C4I4S3 [#2] was studied in rVV10, where its hole effective mass (harmonic mean over directions) equals 1.529 m0. orthorhombic CaVO3 [#62] was studied in r2SCAN+U, where its bulk modulus B equals 186 GPa. Within r2SCAN + SOC, Na2BaCeSe4 [P2/m] is found to have a valence-band spin splitting of 0.00 meV, a linear-in-k valence-band spin-splitting parameter of 0.00 eV Å, a CB spin splitting of 0.00 meV and a spin-splitting strength α in the conduction band of 0.00 eV Å. Within PET-OMAD-S (machine-learned potential), Mo4Ir3Rh [#139] is found to have a cell volume per atom of 14.5 Å³/atom. NaVS2 [R3m] was studied in r2SCAN meta-GGA, where its θ_CW equals -162 K. The point defect Mg_Ga in Y3GaS6 [#36] (under the most favorable growth conditions for the defect) was studied in r2SCAN with HSE06 band edges, where its midgap formation energy equals 0.32 eV. V2FeIr9 [#123] was studied in r2SCAN meta-GGA, where its cell volume per atom equals 13.8 Å³/atom. LaCrSbO6 [#9] was studied in r2SCAN+U, where its average second-order on-site IFC of La atoms equals 138 N/m, its average second-order on-site IFC of Cr atoms equals 433 N/m, its average second-order on-site IFC of Sb atoms equals 589 N/m and its average second-order on-site IFC of O atoms equals 215 N/m. the hexagonal hafnium (0001)/rhombohedral potassium lanthanum sulfide (0001) interface was studied in r2SCAN+rVV10 with HSE06 band edges (remark: this method failed a lab check: a barrier's change between two metals on one substrate), where its barrier height Φ_Bn equals 3.07 eV and its barrier height Φ_Bp equals 0.378 eV. Within r2SCAN meta-GGA, Ba2CaAuO6 [#225] is found to have an Im ε_inter at ħω = 0.5 eV of 3.6, an Im ε_inter at ħω = 0.75 eV of 2.8, an Im ε_inter at ħω = 1 eV of 2.5, an Im ε_inter at ħω = 1.25 eV of 0.77, an Im ε_inter at ħω = 1.5 eV of 1.1 and an Im ε_inter at ħω = 2 eV of 0.00. Sr5Bi2O2 [#123] (at T = 300 K) was studied in r2SCAN+rVV10, where its median phonon mean free path for heat conduction equals 11 nm, its median heat-carrier speed equals 1.9 km/s and its thermal-conductivity-weighted median phonon lifetime equals 8.0 ps. Within r2SCAN meta-GGA, Cs2NpB2O7 [#15] is found to have a valence-band separation E_v1 − E_v2 within the VBM spin channel of 0.00 eV and a ΔE to VB top of opposite spin of 0.66 eV. Measurements on unstrained KTaO3 (Pm-3m) find a band gap of 3.4 eV. cubic perovskite potassium metatantalate (applied [001]–[110] shear of +1.8%) was studied in DFT (PBEsol), where its calculated VBM–CBM gap equals 2.10 eV. La2FeAlO6 [#148] was studied in GW (G0W0 from r2SCAN), where its calculated lowest direct bandgap equals 3.36 eV, its calculated electronic band gap E_g with SOC included equals 3.36 eV, its renormalisation factor Z at the valence-band maximum equals 0.72 and its quasiparticle weight at the conduction band minimum equals 0.68. Within r2SCAN meta-GGA, LaMn2C2 [#139] is found to have a shear modulus G of 75.1 GPa, an elastic modulus (E) of 192 GPa, a Poisson ratio (ν) of 0.28, a mass density of 6.99 g/cm3, an inverse volume compressibility of 143 GPa and an elastic anisotropy (universal index) of 1.0. CdMg3Te4 [Pmm2] was studied in r2SCAN meta-GGA, where its hole effective mass (harmonic mean over directions) equals 0.408 m0 and its median optical transition energy equals 5.285 eV.